Computed values

We ran r²SCAN0 on zincblende InP in No. 216 and found that its unit cell volume is 202.7 Å³ and its number of formula units Z is 4. We ran SevenNet-0 (machine-learned potential) on B2 MgAu in No. 221 and found that its volume of the conventional unit cell is 36.17 Å³ and its number of atoms in the cell is 2.